Crystal & Space group & System & Functional & Remark & Result & experiment \\
\hline
Cs$_{2}$CrSe$_{2}$S & C2/c, #15 & - & r2SCAN+rVV10 & - & mean spins with what they induce (Cr) 2 μB & - \\
Ba2Au2Bi3 & C2/m & - & r2SCAN+rVV10 & - & field gradient Vzz (Ba) 5.45 ×10²¹ V/m²; field gradient's asymmetry (Ba) 0.71; quadrupole coupling size (Ba) 31.1 MHz; highest NQR line (Ba) 16.8 MHz & - \\
Ag$_{3}$AsSe$_{4}$ & Pmn2$_{1}$, #31 & (100)-oriented surface, 4.0 Å slab & DFT-LDA & - & surface electron affinity 4.97 eV & - \\
Pd$_{2}$Pt$_{3}$Ga$_{8}$ & Cmmm, #65 & - & r2SCAN meta-GGA & - & interband ε2 (3 eV) 12; interband ε2 (5 eV) 6.0 & - \\
dibarium trisilicate (Ba$_{2}$Si$_{3}$O$_{8}$) & P2$_{1}$, #4 & - & r2SCAN meta-GGA & signs depend on the cell's orientation & electrons' part of the Pockels coefficient (r22) -0.08 pm/V; electrons' part of the Pockels coefficient (r63) 0.01 pm/V; electrons' part of the Pockels coefficient (r43) 0.04 pm/V; electrons' part of the Pockels coefficient (r41) 0.01 pm/V; electrons' part of the Pockels coefficient (r12) 0.01 pm/V; electrons' part of the Pockels coefficient (r61) 0.01 pm/V & - \\
CaO2 & Pna21 & - & r2SCAN meta-GGA & - & lowest optical phonon at the zone centre (negative if imaginary) 139.1 cm⁻¹; mean electronic relative permittivity 3.209; long-wavelength refractive index (mean over directions) 1.791 & CaO2 (tetragonal, I4/mmm): refractive index = 1.895 (at 589 nm) \\
CdAl4SbP3Se & Pm & - & DFT (PBEsol) & - & hole mass (harmonic mean over directions) 0.310 m_e & - \\
Li$_{3}$PaU$_{2}$S$_{6}$ & C2/m, #12 & - & r2SCAN meta-GGA & - & formation energy -1.73 eV/atom & - \\